First-principles data

r²SCAN+rVV10 with HSE06 band edges run on GeSeS (No. 14), sulfur-on-germanium antisite defect (S_Ge) (remark: further charges may be stable) finished: unpaired-electron count n_unp at a net charge of +2 = 0.00, unpaired-electron count n_unp at a net charge of +1 = 1, unpaired-electron count n_unp at a net charge of 0 = 0.00
r²SCAN with HSE06 band edges run on MgBeSi2P4 (No. 82), lithium dopant on a beryllium site (Li_Be) (remark: further charges may be stable) finished: unpaired-electron count n_unp at a net charge of 0 = 1, unpaired-electron count n_unp at a net charge of -1 = 0.00
r²SCAN with HSE06 band edges run on WO3 (P21/c), N on O's site, site 4e at 0.04 0.54 0.28 finished: unpaired-electron count n_unp at a net charge of +3 = 0.00, unpaired-electron count n_unp at a net charge of +2 = 1, unpaired-electron count n_unp at a net charge of +1 = 0.00, unpaired-electron count n_unp at a net charge of -1 = 0.00
r²SCAN with HSE06 band edges run on SrCa3Ge2 (No. 26), germanium vacancy (V_Ge), at (0, 0.36, 0.76), Wyckoff 2a (remark: further charges may be stable) finished: unpaired-electron count n_unp at a net charge of +2 = 0.00, unpaired-electron count n_unp at a net charge of +1 = 1, unpaired-electron count n_unp at a net charge of 0 = 2